Compound; Symmetry; Theory; Conventional cell volume [Å³]; Number of formula units Z
BaSr2Nb3O9; P4/mmm; DFT-PBE; 205.2; 1